DFT results

Crystal  Space group  Functional  Remark  Energy per atom referenced to the P1 structure [meV per atom]
selenium dioxide  I41/amd  RPA@r2SCAN  doubtful: it includes the strain energy of another functional's geometry  585.7